{"formula": "SiGe", "sg": "I-4m2, No. 119", "xc": "PBEsol", "conventional cell volume (4 atoms) [Å³]": 66.47}
{"formula": "TiNiP (titanium nickel phosphide)", "sg": "Pnma, No. 62", "xc": "r2SCAN", "conventional cell volume [Å³]": 147.7, "number of atoms in the cell": 12}
{"formula": "SrFeCoSi2 (strontium iron cobalt silicide)", "sg": "I-4m2, No. 119", "xc": "r2SCAN", "conventional cell volume [Å³]": 167.3, "number of atoms in the cell": 10, "volume per atom [Å³]": 16.73}
{"formula": "ScAuSe2 (scandium gold selenide)", "sg": "R-3m, No. 166", "xc": "r2SCAN", "conventional cell volume (hexagonal axes, Z = 3) [Å³]": 262.0, "volume per atom [Å³]": 21.84}